Simulation summary

* Al9Rh3Y2 (space group C2/c): r2SCAN meta-GGA hull distance 0.0 meV/atom, cohesive energy Ec 4.96 eV atom⁻¹, DOS at EF 0.33 per eV per atom, γ_bare 10.8 mJ/(mol K²), mass density 5.22 g cm⁻³
* ZrWMo (space group Imma): r2SCAN meta-GGA hull distance 4 meV/atom, cohesive energy Ec 6.56 eV atom⁻¹, DOS at EF 0.46 per eV per atom, γ_bare 3.24 mJ/(mol K²), mass density 11.17 g cm⁻³, energy of formation including the spin-orbit interaction -0.120 eV atom⁻¹